{"formula": "Ba1 Cu1", "sg": "P63/mmc", "xc": "r²SCAN+rVV10", "negative of the ratio of the real to the imaginary part of the permittivity at 532 nm": 0.63, "R at 532 nm [%]": 52, "light transmittance τv of a layer of thickness 10 nm under daylight illumination [%]": 50, "difference in reflectivity between polarization directions at a wavelength of 532 nm [points]": 10}